{"compound": "Rh2CuSn", "space_group": "Fm-3m", "system": "on the lattice of Rh2CuGe", "method": "PET-OMat-S (machine-learned potential)", "lowest optical phonon at the zone centre (negative if imaginary) [cm⁻¹]": 208.2}
{"compound": "Ba5Ta4O15", "space_group": "P-3m1, no. 164", "system": "[1-100] axis strained by +1.6%, remaining dimensions unchanged", "method": "DFT (r2SCAN)", "lowest optical phonon at the zone centre (negative if imaginary) [cm⁻¹]": 57.58}
{"compound": "B2 TiCo", "space_group": "Pm-3m, no. 221", "system": "+2% equibiaxial strain in (110)", "method": "PET-OMat-S (machine-learned potential)", "lowest optical phonon at the zone centre (negative if imaginary) [cm⁻¹]": 198.8}
{"compound": "NbZr2", "space_group": "P6/mmm, no. 191", "method": "SOGGA", "lowest optical phonon at the zone centre (negative if imaginary) [cm⁻¹]": -28.20}
{"compound": "Al6PAs5", "space_group": "C222", "system": "+0.75% biaxial strain in the (001) plane", "method": "DFT (PBEsol)", "lowest optical phonon at the zone centre (negative if imaginary) [cm⁻¹]": 88.94, "mean lattice thermal conductivity at 300 K [W/(m K)]": 41.81, "mean lattice thermal conductivity at 300 K with a single isotope of each element [W/(m K)]": 41.81}
{"compound": "BaMg2As2O8", "space_group": "R-3, no. 148", "method": "PET-OMat-S+D3(BJ) (machine-learned potential)", "lowest optical phonon at the zone centre (negative if imaginary) [cm⁻¹]": 76.67, "mean lattice thermal conductivity at 300 K [W/(m K)]": 2.697, "lattice thermal conductivity across the c axis at 300 K [W/(m K)]": 3.362, "lattice thermal conductivity along the c axis at 300 K [W/(m K)]": 1.366, "mean lattice thermal conductivity at 300 K with a single isotope of each element [W/(m K)]": 2.714}
{"compound": "Mg3AuAg2", "space_group": "P4/mmm", "method": "hybrid DFT (HSE06)", "lowest optical phonon at the zone centre (negative if imaginary) [cm⁻¹]": 65.83}
{"compound": "CaAl2B2O7", "space_group": "R32, no. 155", "system": "at 8 GPa", "method": "r2SCAN+D4", "lowest optical phonon at the zone centre (negative if imaginary) [cm⁻¹]": -94.16, "mean electronic relative permittivity": 2.430, "long-wavelength refractive index (mean over directions)": 1.559, "birefringence (extraordinary less ordinary index)": -0.070}
{"compound": "B4PAs2Sb", "space_group": "Pmm2", "method": "DFT-LDA", "lowest optical phonon at the zone centre (negative if imaginary) [cm⁻¹]": 136.8}
{"compound": "TaNi2Sn", "space_group": "Fm-3m, no. 225", "method": "DFT (PBEsol)", "lowest optical phonon at the zone centre (negative if imaginary) [cm⁻¹]": 125.3}
{"compound": "KYS2", "space_group": "R-3m", "method": "WC", "lowest optical phonon at the zone centre (negative if imaginary) [cm⁻¹]": 108.3}
{"compound": "hexagonal WSi2", "space_group": "P6222", "system": "+2% biaxial strain in the (10-10) plane", "method": "optB88-vdW", "lowest optical phonon at the zone centre (negative if imaginary) [cm⁻¹]": 127.1}
{"compound": "Cd4Hg2S3TeSe2", "space_group": "Cm, no. 8", "system": "-3.6% (001) biaxial strain, out-of-plane dimension fixed", "method": "SevenNet-0 (machine-learned potential)", "lowest optical phonon at the zone centre (negative if imaginary) [cm⁻¹]": 10.86}
{"compound": "alpha-NbO2", "space_group": "I41/a", "method": "MACE-MPA-0 (machine-learned potential)", "lowest optical phonon at the zone centre (negative if imaginary) [cm⁻¹]": 68.09}
{"compound": "Zr4CoAg", "space_group": "P4/mcc, no. 124", "method": "MACE-MPA-0 (machine-learned potential)", "lowest optical phonon at the zone centre (negative if imaginary) [cm⁻¹]": 65.68}
{"compound": "Sc2ZnIn", "space_group": "P4/mmm", "system": "+4.5% shear strain between [100] and [001]", "method": "SevenNet-l3i5 (machine-learned potential)", "lowest optical phonon at the zone centre (negative if imaginary) [cm⁻¹]": 74.39}
{"compound": "Cd3Hg2Zn3S8", "space_group": "P3m1, no. 156", "system": "at 1.5 GPa", "method": "DFT (r2SCAN)", "lowest optical phonon at the zone centre (negative if imaginary) [cm⁻¹]": 15.05}
{"compound": "O1-nickel dioxide", "space_group": "P-3m1, no. 164", "system": "uniaxial [1-100] strain of -0.8%", "method": "HSE06+D3", "lowest optical phonon at the zone centre (negative if imaginary) [cm⁻¹]": 575.2}
{"compound": "ordered AlAs0.4Sb0.6", "space_group": "R3m, no. 160", "system": "in the Ga5As2Sb3 lattice", "method": "DFT (r2SCAN)", "lowest optical phonon at the zone centre (negative if imaginary) [cm⁻¹]": 42.27}
{"compound": "ordered MgS0.25Te0.75", "space_group": "Cm, no. 8", "method": "DFT (r2SCAN)", "lowest optical phonon at the zone centre (negative if imaginary) [cm⁻¹]": 45.23}
{"compound": "CsRbK2Cl4", "space_group": "P2/m, no. 10", "method": "DFT (r2SCAN)", "lowest optical phonon at the zone centre (negative if imaginary) [cm⁻¹]": 40.39, "mean electronic relative permittivity": 2.281, "long-wavelength refractive index (mean over directions)": 1.510}
{"compound": "NaTl3Br4", "space_group": "Cmmm", "system": "+3% uniaxial strain along [010]", "method": "DFT (r2SCAN)", "lowest optical phonon at the zone centre (negative if imaginary) [cm⁻¹]": 16.91, "mean electronic relative permittivity": 4.045, "long-wavelength refractive index (mean over directions)": 2.011}
{"compound": "MgMnBr6", "space_group": "P312", "method": "WC", "lowest optical phonon at the zone centre (negative if imaginary) [cm⁻¹]": 56.40}
{"compound": "MgCd2Zn2S5", "space_group": "Imm2", "method": "BLYP", "lowest optical phonon at the zone centre (negative if imaginary) [cm⁻¹]": 47.56}